Simulation summary

Q: What does DFT-PBEsol give for BeBaSbH (P3m1)?
A: The lowest zone-centre optic mode frequency (negative when imaginary) is 110.9 cm⁻¹.

Q: What does DFT (r2SCAN) give for V2Mo13 (P-1)?
A: The E_form is -0.06 eV atom⁻¹.

Q: What does DFT (r2SCAN) give for Pu2UN4 (Pbam)?
A: The mean Bader effective charge QB of U is 2.46 e, the mean Bader effective charge QB of Pu is 1.86 e and the mean Bader effective charge QB of N is -1.55 e.

Task: estimate the CHGNet 0.3.0 (machine-learned potential) result for Ti2CuPd5 (I4/mmm) (-3.6% biaxial strain in the (001) plane) (remark: without LO-TO splitting).
Answer: highest optical phonon frequency at Γ 223 cm⁻¹

Task: estimate the a dielectric-dependent hybrid+SOC result for the β-AlIn0.5Ga0.5O3/β-In0.25Ga1.75O3 interface, strained to β-Ga2O3 (010).
Answer: ΔEc (β-In0.25Ga1.75O3 relative to β-AlIn0.5Ga0.5O3) -0.261 eV, calculated energy gap of β-AlIn0.5Ga0.5O3 5.138 eV and calculated energy gap of β-In0.25Ga1.75O3 4.846 eV

Task: estimate the DFT (r2SCAN) result for TaAgZn2 (P4/mmm).
Answer: stiffness matrix element C11 247 GPa, stiffness matrix element C12 77.4 GPa, stiffness matrix element C13 107 GPa, stiffness matrix element C33 166 GPa, stiffness matrix element C44 86.9 GPa and stiffness matrix element C66 25.3 GPa

Task: estimate the r2SCAN+rVV10 result for Fm-3m LaSb(100) on Fm-3m ZrO2(111) (remark: this method failed a lab check: work of separation).
Answer: work of separation W_sep 0.82 J/m2

Q: What does r2SCAN+U give for NiZn2F6 (C2/m)?
A: The mean combined spin moment of each Ni atom and the polarization it induces is 2 Bohr magnetons.

Q: What does DFT (r2SCAN) give for SnAg2Ca2 (P4/mbm)?
A: The volume-specific absorption cross-section σ_abs/V of a small sphere in H₂O (400–700 nm) is 25 μm²/μm³ and the volume-specific absorption cross-section σ_abs/V of a small sphere in H₂O (700–1350 nm) is 5.0 μm²/μm³.

Task: estimate the r2SCAN+rVV10 with HSE06 band edges result for the orthorhombic BaSiO3 (001)/orthorhombic As2SO6 (001) interface.
Answer: ΔEv (BaSiO3 relative to As2SO6) 0.05 eV and ΔEc (BaSiO3 relative to As2SO6) 0.79 eV

Task: estimate the r2SCAN+rVV10 result for SnInTe3 (C2/m).
Answer: number of 5s electrons per tellurium atom in filled states 1.8, band center ε_5s − EF of occupied Te states -10.88 eV, number of 5p electrons per tellurium atom in filled states 4.3 and band center ε_5p − EF of occupied Te states -2.32 eV

Q: What does MACE-MPA-0 (machine-learned potential) give for Al4Mo2Y (I4/mmm) (remark: without LO-TO splitting)?
A: The highest optical phonon frequency at Γ is 304 cm⁻¹.

Q: What does r2SCAN+rVV10 give for Al2LiNaTe4 (I-4) (evaluated at temperature T = 300 K)?
A: The 50% quantile of the κL-weighted phonon frequency distribution for a 100 nm grain size is 42 cm⁻¹ and the 90% quantile of the κL-weighted phonon frequency distribution for a 100 nm grain size is 92 cm⁻¹.

Q: What does DFT (r2SCAN) give for a Ti3Mg gate electrode on a-ZrO2 (remark: a learned potential made the glass; this method failed a lab check: effective work function on HfO₂)?
A: The effective work function is 3.610 eV.

Q: What does DFT (r2SCAN) give for Hf2TiNbO (P4/mmm)?
A: The closest Ti–O contact distance is 2.02 angstrom, the closest Hf–O contact distance is 2.25 angstrom and the closest Hf–Nb contact distance is 3.03 angstrom.

Task: estimate the DFT (r2SCAN) result for Y4AsS3 (Pm-3m).
Answer: number of 4d electrons per yttrium atom in filled states 2.1, number of 4s electrons per arsenic atom in filled states 1.5, band center ε_4s − EF of occupied As states -11.78 eV, number of 4p electrons per arsenic atom in filled states 3.9, band center ε_4p − EF of occupied As states -3.61 eV and number of 3p electrons per sulfur atom in filled states 4.7